DFT results

Calculations on elpasolite cesium silver antimony chloride with PBE yield a cell volume V (Z = 4) of 1277 Å³.
Calculations on TlBPAs (space group R3m) with PBEsol yield a cell volume V (hexagonal axes) of 236.6 Å³ and a number of formula units Z of 3.
With PBEsol, we obtain for BaHfAs2 (space group P63/mmc) a cell volume V of 202.7 Å³ and a number of formula units Z of 2.
Calculations on ordered K<sub>2</sub>CuAs<sub>0.5</sub>Sb<sub>0.5</sub> (space group Amm2) with PBEsol yield a cell volume V of 471.9 Å³, a number of atoms in the cell of 16 and a volume per atom of 29.50 Å³.
With PBE, we obtain for lanthanum orthotellurate (La<sub>2</sub>TeO<sub>6</sub>) (space group P-3m1) a cell volume V of 116.3 Å³ and a number of formula units Z of 1.
With r²SCAN, we obtain for GaIrFeHf (space group F-43m) a cell volume V of 232.5 Å³, a number of formula units Z of 4 and a volume per atom of 14.53 Å³.
Calculations on CuIr<sub>3</sub>Zr<sub>2</sub>Si<sub>4</sub> (space group P-4m2) with PET-OMat-S (machine-learned potential) yield a cell volume V of 157.8 Å³, a number of atoms in the cell of 10 and a volume per atom of 15.78 Å³.
With GAM, we obtain for PdCaSi<sub>2</sub>Ge (space group I4mm) (remark: doubtful: it relaxed to a cell whose proportions differ from the given one's by over 8%) a cell volume V of 178.1 Å³ and a number of formula units Z of 2.
Calculations on ZnCa<sub>2</sub>Si<sub>3</sub> (space group Fmmm) with r²SCAN yield a cell volume V (Z = 8) of 992.2 Å³.
Calculations on Y2Hf2N3 (space group R-3m) with PBEsol yield a cell volume V (hexagonal axes) of 307.9 Å³ and a number of atoms in the cell of 21.
With r²SCAN, we obtain for SnSr<sub>2</sub>Te<sub>3</sub> (space group Imm2) a cell volume V of 438.2 Å³ and a number of formula units Z of 2.
With r2SCAN+rVV10, we obtain for CoAlSi (space group F-43m) a cell volume V of 161.4 Å³ and a number of formula units Z of 4.